| Compound | Symmetry | Functional | Remark | Result |
|---|---|---|---|---|
| Ni3Co3Fe2 | Pmmm, no. 47 | r²SCAN | another spin order may be lower | total magnetic moment per formula unit 13.09 μB |
| V4GaGeC2 | P-6m2 | r²SCAN | - | magnetic moment 0.00 μB/formula unit |
| MnMgNaF6 | C2/c, no. 15 | r²SCAN | another spin order may be lower | total magnetic moment 4.00 μB per formula unit |
| stannite-type SnMnCu2S4 | - | SCAN | other calculations of this phase find no net moment | magnetic moment 4.99 μB/formula unit |
| LiAcTc2O6 | R-3 | r²SCAN | - | magnetic moment 0.00 μB/formula unit |
| CoGdSi3 | I4mm, no. 107 | r²SCAN | - | total spin moment per formula unit 0.00 μB |
| Fe4Mn | Fmmm, no. 69 | r²SCAN | - | total magnetization per formula unit 0.00 μB |
| Ba2GdReO6 | Fm-3m | r²SCAN | - | total magnetization per formula unit 5.0 μB |